First-principles data

- CdZnSb2 (P21/c): r²SCAN atomic volume 26.9 Å³/atom
- C₁₀H₁₀N₁₂NiO₂ (P2₁/c): r2SCAN+rVV10 VBM offset between the two spin channels 0.41 eV, energy of the other spin channel's band edge above the conduction band minimum 0.03 eV
- Na₃AuO₂ (P4₂/mnm), conduction electrons: r2SCAN+SOC thermoelectric power at 900 K and a carrier density of 1e+18 cm⁻³ -712 μV K⁻¹, thermoelectric power at 900 K and a carrier density of 1e+19 cm⁻³ -514 μV K⁻¹, thermoelectric power at 900 K and a carrier density of 1e+20 cm⁻³ -319 μV K⁻¹, thermoelectric power at 900 K and a carrier density of 1e+21 cm⁻³ -141 μV K⁻¹
- CsAgSnCl₆ (P312): r2SCAN+rVV10 formation energy relative to the convex hull 63 meV per atom, cohesive energy per atom 3.07 eV/atom, density 3.16 g/cc, energy of formation including the spin-orbit interaction -1.367 eV/atom
- LuPaO4 (P4/mmm): r²SCAN per-atom electron population of the occupied Pa(5f) states 1.5, band center ε_5f − E_VBM of occupied Pa states -2.26 eV, per-atom electron population of the occupied O(2p) states 4.7, band center ε_2p − E_VBM of occupied O states -2.65 eV
- ordered CdTe₀.₅S₀.₅ (P4̄m2), (110) surface plane: r2SCAN+rVV10 surface energy per unit area 0.48 J m⁻²
- CuV₂S₄ (Cm): r²SCAN max. atomic moment 1.52 μB, saturation magnetisation μ_0M_s 0.28 T, abs((N_↑ − N_↓)/(N_↑ + N_↓)) at EF 100 %, energy advantage of parallel spin alignment over the best alternative arrangement 22 meV per magnetic atom
- CsSb(PO₄)₂ (P3̄), Si(Sb), in the growth that favours it most: r2SCAN with HSE06 band edges (remark: further charges may be stable) formation energy at the VBM for charge state 0 1.18 eV, formation energy at the VBM for charge state -1 3.45 eV
- LaBiRu2O7 (Imma): HSE calculated Eg (direct) 1.00 eV
- CaRe₉Ru₅₀ (P6̄2m): GGA-PBEsol bulk elastic modulus 339 GPa
- FeAlGe₂ (P3̄m1): r²SCAN density 5.27 g/cc, E_hull (compound itself excluded from the hull) 99 meV per atom, cohesive energy per atom 4.03 eV/atom, Fermi-level density of states 0.24 per eV per atom
- Ca₃Tl₃SeS₂Cl₃ (Cm), -2% uniaxial strain along [100]: r2SCAN+rVV10 frequency of the lowest Γ-point optical mode (negative values denote imaginary frequencies) 41.82 cm^-1
- Ti₂Fe₂RhPtGa₂ (P4̄m2): r²SCAN per-atom electron population of the occupied Ti(3d) states 2.8, occupied Ti 3d band center relative to the Fermi level -2.41 eV, per-atom electron population of the occupied Fe(3d) states 6.9, occupied Fe 3d band center relative to the Fermi level -1.70 eV, per-atom electron population of the occupied Rh(4d) states 8.3, occupied Rh 4d band center relative to the Fermi level -3.36 eV
- VW3 (Immm): r²SCAN bulk elastic modulus 289 GPa
- La3Au3Sb4 (I-43d): HSE06+SOC undoped electrical conductivity over relaxation time at 600 K 0.0052 ×10¹⁸ per Ω m s, undoped electrical conductivity over relaxation time at 900 K 0.11 ×10¹⁸ per Ω m s
- C₁₀H₈N₄O₆V (P2₁): r2SCAN+rVV10 formation energy relative to the convex hull 219 meV per atom, cohesive energy per atom 5.26 eV/atom, density 1.84 g/cc